First-principles data

Ba2SrSi6O12N2 [P-3] / DFT (r2SCAN) / ε(0): 9.8
tetragonal BaYMn4P4 [P4/mmm], at a pressure of 3 GPa / DFT (PBEsol) / magnetic moment per atom: 0.53 μB per atom